Crystal; Space group; Theory; net magnetic moment μ [μB per atom]
FeGaGe2; I4/mmm; r2SCAN meta-GGA; 0.00